First-principles data

r²SCAN predicts that Hf₄CN₃ (space group P4/mmm, No. 123) has a ΔEf of -1.74 eV/atom.

r²SCAN gives calcium zirconium oxide (Ca₂ZrO₄) (space group Pbam, No. 55) a ΔEf of -3.50 eV/atom.

WC gives gold barium bismuth arsenide (Au₈Ba₂Bi₃As) (space group Pm, No. 6) (remark: doubtful: it includes the strain energy of another functional's geometry) a ΔEf of -0.28 eV/atom.

r²SCAN predicts that intermetallic VWMoCr (space group F-43m, No. 216) has a ΔEf of 0.01 eV/atom.